Mn3Tl2F8 in #12; r²SCAN+U; unit-cell volume: 459.4 Å³; number of formula units Z: 2
Li2TaVO6 in P4/m; PBE; unit-cell volume (10 atoms): 106.9 Å³